First-principles data

DFT-r2SCAN run on orthorhombic AlZnRh₂Y₂ (Ibam, orthorhombic) finished: plasma frequency = 3.70 eV, rms Fermi velocity = 4.15 ×10⁵ m/s, resistivity times mean free path = 15.9 ×10⁻¹⁶ Ω m², lowest plasma frequency = 2.63 eV, highest plasma frequency = 4.26 eV, resistivity times mean free path along best axis = 12.1 ×10⁻¹⁶ Ω m²
DFT-r2SCAN run on Na2BaAl4Si4O16 (Iba2) finished: hole mass (along c) = 8.4 m_e, hole mass (along a) = 8.8 m_e, hole mass (along b) = 23 m_e
DFT-r2SCAN run on orthorhombic AuTiB (Cmcm, orthorhombic) finished: states at Fermi level with spin-orbit coupling = 0.36 per eV per atom
DFT-HSE06 run on ordered Hf₀.₅Zr₀.₅O₂(1 1 1) slab (P-1, triclinic), top layer O, then O and O, from the bulk band edges finished: surface electron affinity = 2.51 eV
DFT-HSE06 run on trigonal NiSrSeO₆ (P312, trigonal), at 6 GPa finished: calculated smallest direct gap = 3.216 eV
DFT-HSE06 run on rhombohedral GeAs₂Te₄ (R-3m, rhombohedral), As vacancy (V_As) finished: transition level above valence band (0/-1) = 0.00 eV, transition level below conduction band (0/-1) = 0.45 eV, transition level above valence band (-1/-2) = 0.00 eV, transition level below conduction band (-1/-2) = 0.45 eV, transition level above valence band (-2/-3) = 0.00 eV, transition level below conduction band (-2/-3) = 0.45 eV
DFT-PBEsol run on tetragonal Rh₆TaV (P4/mmm, tetragonal) finished: elastic constant C33 = 453.5 GPa, elastic constant C44 = 211.5 GPa, Poisson's ratio (Hill average) = 0.253, longitudinal speed of sound in a polycrystal = 6.360 km/s, transverse speed of sound in a polycrystal = 3.656 km/s, elastic Debye temperature = 504.6 K
r2SCAN+U+rVV10 run on monoclinic NiNa₂Cl₅ (P2₁/m, monoclinic) finished: largest spin moment within a sphere = 1.14 μB
DFT-r2SCAN run on RuOsSb4 (P2/m) finished: volume = 21.6 Å³/atom
N12 run on orthorhombic ordered Cs₀.₅K₀.₅AcCl₄ (Imma, orthorhombic) (remark: doubtful: it includes the strain energy of another functional's geometry) finished: energy of mixing from KAcCl4 and CsAcCl4 in the Fd-3m structure = -1.266 meV/atom
r2SCAN with HSE06's shift run on a-GeSbS (atomic ratio Ge:Sb:S = 16:45:39) (remark: a learned potential made the glass) finished: refractive index at 1550 nm = 4.276
DFT-r2SCAN run on monoclinic RhSi₃P₃ (P2₁, monoclinic) finished: powder d = 28.4 pm/V, largest d with pump and harmonic polarised alike = 49.2 pm/V, Miller ratio = 0.010 pm/V